{"compound": "trigonal KP2N3F2", "space_group": "P-31m, No. 162", "method": "r2SCAN meta-GGA", "unit cell volume (16 atoms) [Å³]": 232.5}
{"compound": "cubic MgSc2O4", "space_group": "Fd-3m, No. 227", "method": "HSE06 hybrid DFT", "unit cell volume [Å³]": 668.1, "number of atoms in the cell": 56}
{"compound": "TaAl8", "space_group": "I4/mmm", "method": "DFT (PBEsol)", "unit cell volume [Å³]": 290.0, "number of formula units Z": 2, "volume per atom [Å³]": 16.11}
{"compound": "cubic VPtSi", "space_group": "F-43m, No. 216", "method": "r2SCAN meta-GGA", "unit cell volume (12 atoms) [Å³]": 194.5}
{"compound": "monoclinic TlMnPaSe4", "space_group": "P21/m, No. 11", "method": "r2SCAN+rVV10", "unit cell volume (14 atoms) [Å³]": 378.4}
{"compound": "monoclinic Ti2Mn3Te4", "space_group": "Cm, No. 8", "method": "DFT (PBEsol)", "remark": "doubtful", "unit cell volume [Å³]": 356.9, "number of formula units Z": 2}
{"compound": "Cs2Ni3SnF12", "space_group": "R-3m", "method": "PBE+U", "unit cell volume (hexagonal axes) [Å³]": 907.7, "number of formula units Z": 3}
{"compound": "Hf2SnN MAX phase", "space_group": "P63/mmc, No. 194", "method": "SevenNet-0 (machine-learned potential)", "unit cell volume [Å³]": 135.0, "number of formula units Z": 2, "volume per atom [Å³]": 16.88}
{"compound": "orthorhombic GeCP2H5I3", "space_group": "Amm2, No. 38", "method": "DFT (PBE)", "unit cell volume [Å³]": 670.8, "number of atoms in the cell": 24, "volume per atom [Å³]": 27.95}
{"compound": "triclinic InPO2S2", "space_group": "P1, No. 1", "method": "r2SCAN meta-GGA", "unit cell volume (6 atoms) [Å³]": 128.7, "volume per atom [Å³]": 21.44}
{"compound": "monoclinic GaAlB2P4", "space_group": "Pm, No. 6", "method": "r2SCAN meta-GGA", "unit cell volume [Å³]": 127.5, "number of formula units Z": 1}
{"compound": "cubic CaV2Al20", "space_group": "Fd-3m, No. 227", "method": "r2SCAN meta-GGA", "unit cell volume [Å³]": 3003, "number of atoms in the cell": 184}
{"compound": "CdHgBe2S4", "space_group": "P3m1", "method": "PET-OMat-S+D3(BJ) (machine-learned potential)", "unit cell volume [Å³]": 154.1, "number of formula units Z": 1}
{"compound": "DyVO4", "space_group": "I41/amd", "method": "BLYP", "unit cell volume [Å³]": 335.5, "number of atoms in the cell": 24}
{"compound": "rhombohedral Sc17VB36", "space_group": "R-3m, No. 166", "method": "r2SCAN meta-GGA", "unit cell volume (hexagonal axes, 162 atoms) [Å³]": 1605}
{"compound": "cubic NaCdCl3", "space_group": "Pm-3m, No. 221", "method": "WC", "unit cell volume [Å³]": 134.4, "number of atoms in the cell": 5}
{"compound": "trigonal titanium dioxide", "space_group": "P3121, No. 152", "method": "r2SCAN meta-GGA", "unit cell volume (Z = 3) [Å³]": 177.1, "volume per atom [Å³]": 19.68}
{"compound": "monoclinic manganese sesquioxide", "space_group": "C2/c, No. 15", "method": "r2SCAN meta-GGA", "unit cell volume [Å³]": 203.8, "number of formula units Z": 4}
{"compound": "K2NpW3O12", "space_group": "R-3m", "method": "r2SCAN+U", "unit cell volume (hexagonal axes, Z = 3) [Å³]": 887.8, "volume per atom [Å³]": 16.44}
{"compound": "triclinic ZnIn3AsTe4", "space_group": "P1, No. 1", "method": "DFT-LDA", "unit cell volume (9 atoms) [Å³]": 279.8}
{"compound": "triclinic Li6V5O12", "space_group": "P1, No. 1", "method": "r2SCAN+U", "unit cell volume [Å³]": 205.8, "number of atoms in the cell": 23}
{"compound": "rhombohedral ordered Cd0.6Mg0.4Se0.8Te0.2", "space_group": "R3m, No. 160", "method": "DFT (PBEsol)", "unit cell volume (hexagonal axes) [Å³]": 856.9, "number of atoms in the cell": 30}
{"compound": "monoclinic ordered W0.5Mo0.5S0.5Te0.5Se", "space_group": "Cm, No. 8", "method": "rev-vdW-DF2", "unit cell volume [Å³]": 514.0, "number of atoms in the cell": 24, "volume per atom [Å³]": 21.42}
{"compound": "hexagonal Hf3Pd2Sn3", "space_group": "P-62m, No. 189", "method": "HSE03", "unit cell volume [Å³]": 163.0, "number of formula units Z": 1, "volume per atom [Å³]": 20.37}
{"compound": "orthorhombic arsenic(V) oxide", "space_group": "P212121, No. 19", "method": "r2SCAN+D4", "unit cell volume [Å³]": 338.8, "number of formula units Z": 4}
{"compound": "hexagonal rubidium monoxide", "space_group": "P-6, No. 174", "method": "r2SCAN meta-GGA", "unit cell volume (27 atoms) [Å³]": 645.6, "volume per atom [Å³]": 23.91}
{"compound": "orthorhombic LaAu", "space_group": "Pnma, No. 62", "method": "PET-MAD (a learned potential that was trained on r2SCAN), at its own relaxed structure and not DFT's", "unit cell volume [Å³]": 219.9, "number of formula units Z": 4}
{"compound": "trigonal Ba2Ni3", "space_group": "P-3m1, No. 164", "method": "r2SCAN meta-GGA", "unit cell volume (5 atoms) [Å³]": 139.1, "volume per atom [Å³]": 27.83}
{"compound": "orthorhombic tungsten digermanide", "space_group": "Pnma, No. 62", "method": "r2SCANh", "unit cell volume (12 atoms) [Å³]": 187.1}
{"compound": "2H-AuAlO2", "method": "r2SCAN meta-GGA", "unit cell volume [Å³]": 89.28, "number of formula units Z": 2, "volume per atom [Å³]": 11.16}
{"compound": "cubic SrTiO3", "space_group": "Pm-3m", "method": "DFT (PBEsol)", "unit cell volume (Z = 1) [Å³]": 58.97}
{"compound": "Ti6RuPd", "space_group": "Pm-3", "method": "HSE06 hybrid DFT", "unit cell volume [Å³]": 125.4, "number of atoms in the cell": 8}